The Ga_As–As_Ga pair in zinc-blende gallium(III) arsenide [F-43m] was studied in DFT-HSE06, where its net spin moment at charge +1 equals 1 μ_B, its net spin moment at charge 0 equals 0 μ_B and its net spin moment at charge -2 equals 0 μ_B. RbSnS4 [P21/c] was studied in r2SCAN+rVV10, where its compression modulus equals 22 GPa. CoSc2SnO6 [R3] was studied in r2SCAN+U, where its mean Co spin magnetic moment including the spin polarization it induces equals 3 μ_B. Within r2SCAN+rVV10, C9H9BrCuN5 [P-1] is found to have a compression modulus of 20 GPa. Within DFT (LDA), C6HCl2N3O6 [C2] (remark: doubtful: it includes the strain energy of another functional's geometry) is found to have a ΔHf of -0.25 eV per atom. AuBi3 [P2_1/m] was studied in r2SCAN+rVV10, where its volume-normalized absorption cross section of a small nanosphere in water (400–700 nm) equals 9.3 μm²/μm³ and its volume-normalized absorption cross section of a small nanosphere in water (700–1350 nm) equals 2.6 μm²/μm³. Within DFT-r2SCAN, Fe3GaGe2 [P6/mmm] is found to have an unscreened Drude ħω_p of 2.57 eV, an unscreened plasma energy (minimum over polarisation directions) of 2.40 eV, an energy of the lowest-lying plasmon of 18.03 eV, a solar absorptance αs (opaque) of 47 %, a VLT (10 nm film) of 21 % and a width of the energy range where the principal components of Re ε differ in sign of 0.00 eV. ScBiO3 [C2/m] was studied in DFT (LDA), where its ΔHf equals -2.55 eV per atom. La2Ir4GaGe3 [P-4m2] was studied in DFT-r2SCAN, where its EFG tensor eigenvalue Vzz for La equals 4.11 ×10²¹ V/m², its quadrupole asymmetry parameter for lanthanum equals 0.10, its La quadrupolar coupling magnitude equals 20.5 MHz, its highest pure quadrupole resonance frequency of lanthanum equals 4.39 MHz, its EFG tensor eigenvalue Vzz for Ga equals -2.60 ×10²¹ V/m² and its quadrupole asymmetry parameter for gallium equals 0.00. Within PBEsol+DMFT, LuCrO4 [I41/amd] is found to have a largest long-lived d-shell local moment in the paramagnetic state of 0.930 μ_B and a maximum equal-time d-shell moment of 1.802 μ_B. vanadium diantimonide [I4/mcm] was studied in HISS, where its average DOS within approximately ±0.2 eV of the Fermi level equals 0.368 states/eV per atom. SrAg2TiF8 [P2/m] was studied in DFT-r2SCAN, where its hole eff. mass (b direction) equals 5.2 m0 and its hole effective mass at 11° from the c* axis equals 9.2 m0.